Computed values

We ran PBEsol on Y2CaTe2Se2 (space group P2/m) and found that its volume of the conventional unit cell is 212.8 Å³ and its number of formula units Z is 1.